Calculated properties

BaCaCuO3 [Immm, orthorhombic], randomly mixed alloy | r²SCAN | mixing energy: 55.0 meV/atom | regular-solution coefficient of the mixing energy: 0.660 eV per shared site | net magnetic spin moment μ_spin: 0.00 μB/atom | density ρ: 5.41 g cm⁻³ | departure of the cell volume from Vegard's law (positive if larger): 1.3 %
hexagonal MnCoAs [P-62m, hexagonal] | r²SCAN | average Bader volume of Mn: 10.8 Å³ | average Bader volume of Co: 11.7 Å³ | average Bader volume of As: 16.9 Å³